orthorhombic dysprosium cobalt silicide DyCoSi2 (Cmcm) was studied in r2SCAN, where its volume of the conventional unit cell (16 atoms) equals 255.8 Å³ and its volume per atom equals 15.99 Å³.
orthorhombic hafnium nickel osmium boride Hf3Ni2Os3B2 (Pmma) was studied in r2SCAN, where its volume of the conventional unit cell (Z = 2) equals 267.2 Å³.
orthorhombic Ru2CoAl3 intermetallic (Pmmm) was studied in LDA, where its volume of the conventional unit cell (Z = 2) equals 148.5 Å³ and its volume per atom equals 12.37 Å³.
Within r2SCAN+rVV10, monoclinic Nb2NiSe4S2 (C2/m) is found to have a volume of the conventional unit cell (Z = 2) of 371.5 Å³.
orthorhombic ZnCl2 (zinc dichloride) (Pna21) was studied in SevenNet-l3i5 (machine-learned potential) (remark: doubtful: it relaxed to a cell whose proportions differ from the given one's by over 8%), where its volume of the conventional unit cell equals 357.8 Å³ and its number of atoms in the cell equals 12.
Within MACE-MPA-0 (machine-learned potential), rhombohedral lithium niobium bismuth oxide Li2NbBiO6 (R-3) is found to have a volume of the conventional unit cell (hexagonal axes) of 357.0 Å³, a number of atoms in the cell of 30 and a volume per atom of 11.90 Å³.
cubic Pt4Se3S (Pm-3m) was studied in PBEsol, where its volume of the conventional unit cell equals 137.2 Å³, its number of formula units Z equals 1 and its volume per atom equals 17.16 Å³.
Within PBEsol+D3, RbNa2Ag3P2 (R-3m) is found to have a volume of the conventional unit cell (hexagonal axes) of 540.2 Å³ and a number of formula units Z of 3.
hexagonal scandium bismuth telluride Sc2BiTe (P63/mmc) was studied in r2SCAN+rVV10, where its volume of the conventional unit cell equals 208.6 Å³, its number of formula units Z equals 2 and its volume per atom equals 26.08 Å³.
Within WC, tetragonal strontium lutetium silver fluoride Sr2LuAgF8 (I4/mmm) is found to have a volume of the conventional unit cell (Z = 2) of 355.4 Å³.
β2-Na2ThF6 was studied in PBEsol, where its volume of the conventional unit cell equals 118.4 Å³, its number of formula units Z equals 1 and its volume per atom equals 13.16 Å³.
Within r2SCAN, TaTiW2 (Pmmm) is found to have a volume of the conventional unit cell of 65.81 Å³ and a number of atoms in the cell of 4.
Within LDA, CaY2AlO (P4/mmm) is found to have a volume of the conventional unit cell (5 atoms) of 100.4 Å³.
Within r2SCAN, Ag2CdSnTe2Se2 (Fmm2) is found to have a volume of the conventional unit cell of 989.1 Å³ and a number of atoms in the cell of 32.
Pd (palladium) was studied in rSCAN, where its volume of the conventional unit cell (4 atoms) equals 59.62 Å³.
hexagonal Ge3Sn (P-6m2) was studied in LDA, where its volume of the conventional unit cell equals 196.2 Å³ and its number of formula units Z equals 2.